According to PBEsol, Y2TeS [R3m] has a conventional cell volume (hexagonal axes) of 287.5 Å³ and a number of formula units Z of 3.
At the PBEsol level, Lu4Te3S4 [C2/m] shows a conventional cell volume of 552.6 Å³ and a number of formula units Z of 2.
According to MACE-MPA-0 (machine-learned potential), Hf2NbO6 [P-3m1] has a conventional cell volume of 97.19 Å³ and a number of formula units Z of 1.
At the r2SCAN+U level, Ag2NiPdF6 [P-1] shows a conventional cell volume (20 atoms) of 268.0 Å³.
At the SG4 level, Ti2ZrVGe2 [P-4m2] shows a conventional cell volume of 98.29 Å³ and a number of formula units Z of 1.
At the r2SCAN level, Hf3Nb3Pd2 [Immm] shows a conventional cell volume (Z = 2) of 297.3 Å³ and a volume per atom of 18.58 Å³.
At the r2SCAN level, Sc3HfN4 [Cmmm] shows a conventional cell volume of 182.4 Å³ and a number of formula units Z of 2.
At the PBEsol level, SnSi3CGe3 [Amm2] shows a conventional cell volume of 294.4 Å³ and a number of formula units Z of 2.
According to r2SCAN+D3(BJ), AlInB6N6P2 [C2] has a conventional cell volume of 717.0 Å³ and a number of formula units Z of 2.
According to r2SCAN, CeNiGe [Pnma] has a conventional cell volume (12 atoms) of 223.6 Å³.
At the PBE+D3(BJ) level, VSnSe4 [P2/m] shows a conventional cell volume of 134.4 Å³, a number of formula units Z of 1 and a volume per atom of 22.40 Å³.
According to rev-vdW-DF2, InSe3 [Cmcm] has a conventional cell volume of 384.3 Å³ and a number of atoms in the cell of 16.
At the HSEsol level, KTiTaO5 [Pnma] shows a conventional cell volume of 441.0 Å³ and a number of formula units Z of 4.
According to r2SCAN, NbW3C4 [P6_3/mmc] has a conventional cell volume (16 atoms) of 169.3 Å³.
According to r2SCAN, Lu3O4 [C2/c] has a conventional cell volume (56 atoms) of 816.5 Å³.
At the r2SCAN level, orthorhombic Li3AlF6 shows a conventional cell volume (40 atoms) of 374.8 Å³.
At the PBE level, LuGaAl2O6 [R3] shows a conventional cell volume (hexagonal axes, Z = 3) of 309.0 Å³.
At the SevenNet-l3i5 (machine-learned potential) level, Hf4CN [Cmmm] shows a conventional cell volume (Z = 2) of 191.4 Å³.
According to r2SCAN, Li10Ti2Si3O15 [Cmc21] has a conventional cell volume of 1231 Å³ and a number of atoms in the cell of 120.
According to HSE06, CuBS2 [I-42d] has a conventional cell volume of 225.9 Å³ and a number of atoms in the cell of 16.
According to r2SCAN+D3(BJ), MgAcGeBr [R-3m] has a conventional cell volume (hexagonal axes) of 735.8 Å³ and a number of atoms in the cell of 24.
According to SG4, Tl2ZnF4 [I4/mmm] has a conventional cell volume of 235.2 Å³, a number of formula units Z of 2 and a volume per atom of 16.80 Å³.
At the PET-MAD-S 1.6 (machine-learned potential) level, Zn3STeSe [Cc] shows a conventional cell volume (Z = 4) of 561.0 Å³.
According to PET-OMat-S (machine-learned potential), Ti4TaCo5 [P4/mmm] has a conventional cell volume (Z = 1) of 133.8 Å³.